{"formula": "ZrS2Br2", "sg": "P-1", "xc": "r2SCAN with spin–orbit coupling", "VB spin splitting [meV]": 0.00, "coefficient α of the SOC-induced valence-band spin splitting [eV Å]": 0.00, "conduction-band spin splitting [meV]": 0.00, "spin-splitting strength α in the conduction band [eV Å]": 0.00}
{"formula": "triclinic Zr(NH3)F4", "sg": "P-1", "xc": "hybrid DFT (HSE06)", "calculated band gap [eV]": 6.8}